Computed values

Calculations on Ba3PrRhO6 in R-3c, #167 with r2SCAN meta-GGA (remark: 4f levels left out) yield an E_hull of 0.0 meV/atom and a ρ of 6.80 g cm⁻³.